{"compound": "phenakite-type ZnLiPO4", "method": "DFT (r2SCAN)", "energy of formation [eV per atom]": -2.33}
{"compound": "Bi2BaLi2", "space_group": "P4/nmm", "method": "r2SCAN+rVV10", "energy of formation [eV per atom]": -0.83}
{"compound": "Cs2S2O7", "space_group": "Imm2", "method": "DFT (r2SCAN)", "energy of formation [eV per atom]": -1.77}
{"compound": "HgICl", "space_group": "Cmc2_1", "method": "r2SCAN+rVV10", "energy of formation [eV per atom]": -0.57}